Cu₂Si (No. 71) | r²SCAN | optical absorption per unit volume of a small spherical particle in water between 400 and 700 nm 15 μm²/μm³ | optical absorption per unit volume of a small spherical particle in water between 700 and 1350 nm 3.2 μm²/μm³
HfRhIrIn (I-4m2) | r²SCAN | optical absorption per unit volume of a small spherical particle in water between 400 and 700 nm 14 μm²/μm³ | optical absorption per unit volume of a small spherical particle in water between 700 and 1350 nm 3.5 μm²/μm³
VFeIrGa (No. 216) | r²SCAN | optical absorption per unit volume of a small spherical particle in water between 400 and 700 nm 11 μm²/μm³ | optical absorption per unit volume of a small spherical particle in water between 700 and 1350 nm 3.7 μm²/μm³
CaCu₂Sb₂ (No. 139) | r²SCAN | optical absorption per unit volume of a small spherical particle in water between 400 and 700 nm 12 μm²/μm³ | optical absorption per unit volume of a small spherical particle in water between 700 and 1350 nm 8.0 μm²/μm³